Calculated properties

With PBEsol+DMFT, we obtain for Mo2Au (I4/mmm) (on the lattice of Ta2Au) an electronic specific-heat coefficient γ of 7.887 mJ/(mol K²).

Calculations on orthorhombic AuSiNS (Pccn, orthorhombic) with PET-MAD, harmonic, at constant volume, on a structure that the potential relaxed and DFT didn't yield a harmonic heat capacity at 298 K by a learned potential of 74.4 J/(mol K).

With r²SCAN, we obtain for monoclinic Sr2ZnPtO6 (P21/c, monoclinic) an E_hull of 32 meV atom⁻¹, an E_coh per atom of 4.58 eV atom⁻¹, an electronic DOS g(E_F) of 0.38 per eV per atom, a bare Sommerfeld coefficient of 8.9 mJ/(mol K²), a volumetric mass density of 7.11 g/cm3 and an energy of formation including the spin-orbit interaction of -1.825 eV atom⁻¹.

With a learned potential, harmonic, at constant volume, without any electrons' part, on a structure that the potential relaxed and DFT didn't, we obtain for FeBi2 (I4/mcm) a harmonic heat capacity at 298 K by a learned potential of 73.8 J/(mol K).

Calculations on CuSn with Au on 2 of 10 Cu sites and Al on 2 of 10 Sn sites with r²SCAN yield a relative formation volume of -1.92 %, an enthalpy of formation from the elements of -0.0924 eV/atom and an E(compound) − E(competing phases) of 0.052 eV/atom.

Calculations on V6NiIr (Pm-3) with r²SCAN yield an E_hull of 11 meV atom⁻¹, an E_coh per atom of 5.33 eV atom⁻¹, an electronic DOS g(E_F) of 0.94 per eV per atom, a bare Sommerfeld coefficient of 17.68 mJ/(mol K²), a volumetric mass density of 8.90 g/cm3 and an energy of formation including the spin-orbit interaction of -0.360 eV atom⁻¹.

With r²SCAN+rVV10, we obtain for triclinic C10H12S4 (P-1, triclinic) a S_vib(50 K) of 39 J/(mol K), a S_vib(100 K) of 104 J/(mol K), a S_vib(200 K) of 221 J/(mol K), a S_vib(298 K) of 317 J/(mol K), a S_vib(600 K) of 554 J/(mol K) and a S_vib(1000 K) of 790 J/(mol K).

Calculations on triclinic Cr2WF8 (P-1, triclinic) with r²SCAN+U yield a constant-volume heat capacity at 50 K of 50 J/(mol K), a constant-volume heat capacity at 100 K of 119 J/(mol K), a constant-volume heat capacity at 200 K of 198 J/(mol K), a constant-volume heat capacity at 298 K of 231 J/(mol K), a constant-volume heat capacity at 600 K of 262 J/(mol K) and a constant-volume heat capacity at 1000 K of 270 J/(mol K).

Calculations on tetragonal Ba4InBi4 (P42/nmc, tetragonal) with r²SCAN+rVV10 yield an E_hull of 50 meV atom⁻¹, an E_coh per atom of 3.39 eV atom⁻¹, an electronic DOS g(E_F) of 0.53 per eV per atom, a bare Sommerfeld coefficient of 11.25 mJ/(mol K²), a volumetric mass density of 6.49 g/cm3 and an energy of formation including the spin-orbit interaction of -0.999 eV atom⁻¹.

With r²SCAN, we obtain for tetragonal YCrPt6 (P4/mmm, tetragonal) an E_hull of 39 meV atom⁻¹, an E_coh per atom of 5.87 eV atom⁻¹, an electronic DOS g(E_F) of 1.23 per eV per atom, a bare Sommerfeld coefficient of 23.20 mJ/(mol K²), a volumetric mass density of 16.95 g/cm3 and an energy of formation including the spin-orbit interaction of -0.628 eV atom⁻¹.

With r²SCAN, we obtain for rhombohedral SrHgO2 (R-3m, rhombohedral) a S_vib(50 K) of 20.0 J/(mol K), a S_vib(100 K) of 48.0 J/(mol K), a S_vib(200 K) of 92.4 J/(mol K), a S_vib(298 K) of 124.4 J/(mol K), a S_vib(600 K) of 188.0 J/(mol K) and a S_vib(1000 K) of 237.6 J/(mol K).

With r²SCAN, we obtain for monoclinic Ti6WAl3 (P21/m, monoclinic) an E_hull of 28 meV atom⁻¹, an E_coh per atom of 4.98 eV atom⁻¹, an electronic DOS g(E_F) of 0.62 per eV per atom, a bare Sommerfeld coefficient of 14.6 mJ/(mol K²), a volumetric mass density of 5.59 g/cm3 and an energy of formation including the spin-orbit interaction of -0.292 eV atom⁻¹.

With r²SCAN, we obtain for monoclinic Sr8MgPt2 (C2/m, monoclinic) an E_hull of 87 meV atom⁻¹, an E_coh per atom of 2.85 eV atom⁻¹, an electronic DOS g(E_F) of 0.87 per eV per atom, a bare Sommerfeld coefficient of 22.4 mJ/(mol K²), a volumetric mass density of 4.31 g/cm3 and an energy of formation including the spin-orbit interaction of -0.337 eV atom⁻¹.

Calculations on tetragonal Y2Cr2O7 (I41/a, tetragonal) with r²SCAN+U yield a S_vib(50 K) of 14 J/(mol K), a S_vib(100 K) of 51 J/(mol K), a S_vib(200 K) of 134 J/(mol K), a S_vib(298 K) of 209 J/(mol K), a S_vib(600 K) of 374 J/(mol K) and a S_vib(1000 K) of 507 J/(mol K).

With PBEsol+DMFT, we obtain for monoclinic La4Co2Zn3 (P2/m, monoclinic) an electronic specific-heat coefficient γ of 20.007 mJ/(mol K²).

Calculations on tetragonal VPd6Te (P4/mmm, tetragonal) with r²SCAN yield an E_hull of 54 meV atom⁻¹, an E_coh per atom of 4.17 eV atom⁻¹, an electronic DOS g(E_F) of 0.74 per eV per atom, a bare Sommerfeld coefficient of 13.92 mJ/(mol K²), a volumetric mass density of 10.82 g/cm3 and an energy of formation including the spin-orbit interaction of -0.226 eV atom⁻¹.

Calculations on orthorhombic BaSrGe3 (Cmmm, orthorhombic) with r²SCAN yield an E_hull of 91 meV atom⁻¹, an E_coh per atom of 3.67 eV atom⁻¹, an electronic DOS g(E_F) of 0.23 per eV per atom, a bare Sommerfeld coefficient of 2.65 mJ/(mol K²) and a volumetric mass density of 4.74 g/cm3.

Calculations on Hf2TiTe6 (P-3m1) with PBEsol+DMFT yield an electronic specific-heat coefficient γ of 5.940 mJ/(mol K²).

With r²SCAN, we obtain for CuGaSe2 (P3m1) a S_vib(50 K) of 22.0 J/(mol K), a S_vib(100 K) of 58.0 J/(mol K), a S_vib(200 K) of 114.0 J/(mol K), a S_vib(298 K) of 150.8 J/(mol K), a S_vib(600 K) of 218.8 J/(mol K) and a S_vib(1000 K) of 269.2 J/(mol K).

Calculations on monoclinic PdTe2O5 (C2/c, monoclinic) with r²SCAN+rVV10 yield a S_vib(50 K) of 19.2 J/(mol K), a S_vib(100 K) of 57.6 J/(mol K), a S_vib(200 K) of 128.8 J/(mol K), a S_vib(298 K) of 186.4 J/(mol K), a S_vib(600 K) of 308.0 J/(mol K) and a S_vib(1000 K) of 405.6 J/(mol K).

With r²SCAN, we obtain for triclinic V3W3Mo (P-1, triclinic) an E_hull of 14 meV atom⁻¹, an E_coh per atom of 6.31 eV atom⁻¹, an electronic DOS g(E_F) of 0.61 per eV per atom, a bare Sommerfeld coefficient of 10.15 mJ/(mol K²), a volumetric mass density of 12.9 g/cm3 and an energy of formation including the spin-orbit interaction of -0.080 eV atom⁻¹.

With r²SCAN, we obtain for rhombohedral Ti2Pd3Au3 (R32, rhombohedral) an E_hull of 71 meV atom⁻¹, an E_coh per atom of 4.45 eV atom⁻¹, an electronic DOS g(E_F) of 0.41 per eV per atom, a bare Sommerfeld coefficient of 7.68 mJ/(mol K²), a volumetric mass density of 12.91 g/cm3 and an energy of formation including the spin-orbit interaction of -0.474 eV atom⁻¹.

Calculations on orthorhombic CaAuInGa (Cmc21, orthorhombic) with r²SCAN yield an E_hull of 22 meV atom⁻¹, an E_coh per atom of 3.30 eV atom⁻¹, an electronic DOS g(E_F) of 0.26 per eV per atom, a bare Sommerfeld coefficient of 2.48 mJ/(mol K²), a volumetric mass density of 8.10 g/cm3 and an energy of formation including the spin-orbit interaction of -0.633 eV atom⁻¹.

With PBEsol+DMFT, we obtain for rhombohedral Ti2Mo5 (0001) (R-3m, rhombohedral) (thickness t = 6.4 Å) an electronic specific-heat coefficient γ of 39.872 mJ/(mol K²).